First-principles data

Task: estimate the PBE+D3 result for bixbyite Gd2O3.
Answer: unit cell volume 1253 Å³, number of atoms in the cell 80 and volume per atom 15.66 Å³

Q: What does r2SCAN+U give for ZrVF6 (R-3)?
A: The unit cell volume (hexagonal axes, Z = 3) is 404.4 Å³.

Task: estimate the PET-MAD-S 1.6 (machine-learned potential) result for HfSiC2 (P3m1).
Answer: unit cell volume 157.0 Å³ and number of atoms in the cell 12

Q: What does r²SCAN give for MnPt12Cu3 (P4/mmm)?
A: The unit cell volume (Z = 1) is 233.0 Å³.

Task: estimate the r²SCAN result for BaCaAu2 (Amm2).
Answer: unit cell volume 236.9 Å³ and number of formula units Z 2

Task: estimate the PBEsol result for Hf2CGe (Imm2).
Answer: unit cell volume (Z = 2) 119.7 Å³ and volume per atom 14.96 Å³

Q: What does r²SCAN give for Ba2YO3F (P4/nmm)?
A: The unit cell volume is 260.5 Å³, the number of atoms in the cell is 14 and the volume per atom is 18.61 Å³.

Q: What does PBEsol give for CaCN2 (P63/mmc)?
A: The unit cell volume is 114.2 Å³, the number of atoms in the cell is 8 and the volume per atom is 14.28 Å³.

Task: estimate the r²SCAN result for FeCu2Al4 (I4/mmm).
Answer: unit cell volume (14 atoms) 192.0 Å³ and volume per atom 13.71 Å³

Task: estimate the vdW-DF2 result for Sc4Se5S (Pm).
Answer: unit cell volume 259.5 Å³, number of formula units Z 1 and volume per atom 25.95 Å³

Task: estimate the PBEsol result for NbNO (C2/m).
Answer: unit cell volume 323.8 Å³ and number of atoms in the cell 24

Q: What does PET-OMat-S (machine-learned potential) give for HfTiSi2 (P4/mmm)?
A: The unit cell volume is 72.02 Å³, the number of formula units Z is 1 and the volume per atom is 18.00 Å³.

Q: What does r2SCAN+rVV10 give for Rb2AsP2 (Fmmm)?
A: The unit cell volume (40 atoms) is 1292 Å³.

Task: estimate the r²SCAN result for BaMoON2 (C2221).
Answer: unit cell volume (60 atoms) 861.6 Å³

Task: estimate the PBE result for NiPt7Si8 (Pm).
Answer: unit cell volume (Z = 1) 239.8 Å³ and volume per atom 14.99 Å³

Task: estimate the PET-OMAD-S (machine-learned potential) result for NbPd2Al (P63/mmc).
Answer: unit cell volume 126.8 Å³ and number of atoms in the cell 8

Q: What does BEEF-vdW give for Sc4Sb2GeP (P-3m1)?
A: The unit cell volume (Z = 1) is 181.9 Å³.

Task: estimate the HISS+SOC result for VPtGe (P21/m).
Answer: unit cell volume 84.73 Å³ and number of atoms in the cell 6

Q: What does LDA give for CoTeBr (P3m1)?
A: The unit cell volume is 65.01 Å³, the number of atoms in the cell is 3 and the volume per atom is 21.67 Å³.

Q: What does r²SCAN give for Gd3BiO3 (C2/m)?
A: The unit cell volume is 549.6 Å³ and the number of atoms in the cell is 28.

Task: estimate the r²SCAN result for NaCu2S2 (I4/mmm).
Answer: unit cell volume 173.9 Å³, number of atoms in the cell 10 and volume per atom 17.39 Å³

Q: What does r2SCAN+U give for CoTcF6 (R-3)?
A: The unit cell volume (hexagonal axes) is 313.7 Å³ and the number of formula units Z is 3.

Task: estimate the r2SCAN+rVV10 result for 1T'-WS2 (P21/m).
Answer: unit cell volume 111.4 Å³, number of atoms in the cell 6 and volume per atom 18.56 Å³

Q: What does PBE give for GeVO4 (I41md)?
A: The unit cell volume (24 atoms) is 237.6 Å³.